First-principles data

| Crystal | Symmetry | System | Method | Result |
|---|---|---|---|---|
| TiAlN | No. 119 | Zr substitutional on Ti, 1 of 10 replaced | PBEsol+DMFT | maximum dynamically screened moment of a d shell in the paramagnetic state 0.253 μ_B; max. d-shell μ_inst 1.568 μ_B |
| ilmenite-type ZnTiO3 | - | - | PBEsol+DMFT | maximum dynamically screened moment of a d shell in the paramagnetic state 0.000 μ_B; max. d-shell μ_inst 1.171 μ_B |
| epsilon-TiO | - | +1.5% isotropic strain within the (0001) plane | PBEsol+DMFT | maximum dynamically screened moment of a d shell in the paramagnetic state 0.053 μ_B; max. d-shell μ_inst 1.477 μ_B; m*/m_band 1.224 |
| OsCoSn4 | No. 97 | - | PBEsol+DMFT | maximum dynamically screened moment of a d shell in the paramagnetic state 0.292 μ_B; max. d-shell μ_inst 1.403 μ_B; m*/m_band 1.272 |